First-principles data

At the HSE12 level, Ga3P2As (space group P3m1) (on the lattice of Al3P2As) shows a calculated E_gap of 2.34 eV.
According to DFT-r2SCAN, Ca2GeO4 (space group Pnma) has an elastic shear modulus of 47.9 GPa, a modulus of elasticity in tension of 123 GPa, a Poisson's ratio σ of 0.28, a theoretical density of 3.56 g/cm³, a bulk modulus of 91.6 GPa and a universal elastic anisotropy (AU) of 0.19. In the lab, it shows a density of 3.53 g/cm³ (γ, olivine type).
At the HSE06+D3 level, c-trihafnium tetranitride shows a heat of formation of -1.82 eV atom⁻¹.
At the DFT-PBEsol level, Ca3Re4Ge4 (space group I-43m) shows a total magnetic moment per atom of 0.00 μB/atom.
At the DFT-r2SCAN level, K2CrZr2S6 (space group C2/m) shows a heat of formation of -1.62 eV atom⁻¹.
At the DFT-r2SCAN level, Ba3CaSb2O9 (space group P-3m1) shows an incompressibility of 127 GPa.
At the r2SCAN+rVV10 level, Y4BiSb2As (space group P2/m) shows a main component Vzz of the EFG tensor at Bi of -1.49 ×10²¹ V/m², an EFG asymmetry parameter η at the Bi site of 0.76, a modulus of the bismuth nuclear quadrupole coupling e²Qq/h of 15.3 MHz, a highest NQR transition frequency for Bi of 2.42 MHz, a main component Vzz of the EFG tensor at As of -0.66 ×10²¹ V/m² and an EFG asymmetry parameter η at the As site of 0.59.
At the DFT-r2SCAN level, Y5Co2Bi (space group I4/mcm) shows an elastic modulus c11 of 85.8 GPa, an elastic modulus c12 of 38.7 GPa, an elastic modulus c13 of 46.9 GPa, an elastic modulus c33 of 68.7 GPa, an elastic modulus c44 of 36.7 GPa and an elastic modulus c66 of 25.1 GPa.
At the DFT-HSE06 level, BaS3 (barium trisulfide) (space group Aea2) (remark: doubtful: two programs disagree under PBEsol) shows a cell parameter a of 7.080 Å.
At the DFT-r2SCAN level, Sc2Ni3Sn2 (space group R3m) shows a total magnetic moment per atom of 0.00 μB/atom.
According to DFT-r2SCAN, a (1 3 1) slab of Tb2NiRh2 (space group Cmce) (no spin) has a surface energy per unit area of 1.46 J/m^2.
According to DFT-PBEsol, YZrTaN4 (space group Pnma) has a total magnetic moment per atom of 0.00 μB/atom.
At the WC level, Sc2S (space group P-3m1) (+3.6% uniaxial strain along [1-100]) (remark: without LO-TO splitting) shows a highest optical phonon frequency at Γ of 345 cm⁻¹.
According to DFT-r2SCAN, Ca2PdF6 (space group Cmce) has an elastic modulus c44 of 38.2 GPa, an elastic modulus c55 of 35.7 GPa and an elastic modulus c66 of 36.1 GPa.
At the r2SCAN+rVV10 level, Ca2LaYTe4 (space group P2/m) shows a cell volume per atom of 31.4 Å³/atom.
According to DFT-HSE06, the La-vacancy pair (La_Ca–V_Ca) in fluorite calcium difluoride (remark: the host may rearrange around La_Ca–v_Ca(+1)) has a total magnetization for charge state q = +1 of 0 μB.